Task: estimate the DFT-HSE06 result for BaLaNiSbO6 in Cm.
Answer: unit cell volume (Z = 2) 260.3 Å³

Q: What does DFT-r2SCAN give for tetragonal Ti₂Ta₂In in I4/mmm?
A: The conventional cell volume is 181.9 Å³ and the number of formula units Z is 2.

Task: estimate the DFT-r2SCAN result for monoclinic LaMoN₃ in Cm.
Answer: volume of the conventional unit cell (10 atoms) 137.2 Å³

Q: What does DFT-PBE give for rhombohedral Cd₂Zn₂SnGe₃O₁₂ in R3?
A: The unit cell volume (hexagonal axes, 60 atoms) is 708.3 Å³.

Task: estimate the DFT-r2SCAN result for ThOs2P2 in P3221.
Answer: unit cell volume (Z = 3) 270.5 Å³

Task: estimate the MACE-MPA-0+D3(BJ) (machine-learned potential) result for rhombohedral Mg₂SnSiO₆ in R3.
Answer: conventional cell volume (hexagonal axes) 303.2 Å³, number of atoms in the cell 30 and volume per atom 10.11 Å³

Task: estimate the r2SCAN+rVV10 result for LiInS2 in Pna21.
Answer: cell volume (16 atoms) 360.5 Å³ and volume per atom 22.53 Å³

Task: estimate the LAK result for tetragonal La₂CrRu₃P₄ in P4̄m2 (remark: doubtful).
Answer: unit cell volume 177.1 Å³, number of atoms in the cell 10 and volume per atom 17.71 Å³

Task: estimate the DFT-r2SCAN result for L12 PtCu₃.
Answer: volume of the unit cell 50.06 Å³, number of formula units Z 1 and volume per atom 12.52 Å³

Task: estimate the DFT-PBE result for tetragonal MgSrO₄ in I422.
Answer: cell volume (12 atoms) 142.6 Å³

Q: What does DFT-r2SCAN give for trigonal YTiTaO₆ in P312?
A: The unit cell volume is 111.9 Å³ and the number of formula units Z is 1.

Q: What does r2SCAN+SOC give for orthorhombic WRu₂Ir in Cmcm?
A: The cell volume V (16 atoms) is 226.4 Å³ and the volume per atom is 14.15 Å³.

Q: What does DFT-PBEsol give for cubic CsLiTa₂O₆ in Fm3̄m?
A: The volume of the conventional unit cell is 518.9 Å³ and the number of formula units Z is 4.

Task: estimate the PET-MAD-S 1.6 (machine-learned potential) result for rhombohedral InGa₆N₅As₂ in R3m.
Answer: cell volume (hexagonal axes) 618.4 Å³ and number of formula units Z 3

Q: What does r2SCAN+rVV10 give for Sn5Te4 in Cm?
A: The unit cell volume is 4647 Å³ and the number of atoms in the cell is 144.

Q: What does DFT-r2SCAN give for In4AsSe3 in Pm-3m?
A: The volume of the unit cell is 195.4 Å³, the number of atoms in the cell is 8 and the volume per atom is 24.43 Å³.

Task: estimate the DFT-PBEsol result for rhombohedral La₂Ir in R3̄m.
Answer: cell volume V (hexagonal axes) 270.5 Å³ and number of atoms in the cell 9

Q: What does r2SCAN+U give for double perovskite Sr₂MnMoO₆ in P2₁/c?
A: The unit-cell volume (Z = 2) is 257.0 Å³ and the volume per atom is 12.85 Å³.

Task: estimate the DFT-r2SCAN result for tetragonal K₂MgZnF₆ in P4/mmm.
Answer: volume of the conventional unit cell 129.4 Å³ and number of formula units Z 1

Q: What does DFT-PBEsol give for GeSiCSn in P3m1?
A: The cell volume V is 152.7 Å³ and the number of formula units Z is 2.

Task: estimate the DFT-r2SCAN result for Nb2Ni9Cu in P4/mmm.
Answer: conventional cell volume (12 atoms) 139.1 Å³

Q: What does DFT-r2SCAN give for monoclinic Cs₂Hg₅ in C2/m?
A: The unit cell volume is 518.1 Å³ and the number of atoms in the cell is 14.

Q: What does r2SCAN+rVV10 give for SnBi8Se in I4?
A: The cell volume (20 atoms) is 671.4 Å³.

Task: estimate the WC result for tetragonal SrCaHgGe in I4̄m2.
Answer: conventional cell volume 214.6 Å³, number of formula units Z 2 and volume per atom 26.83 Å³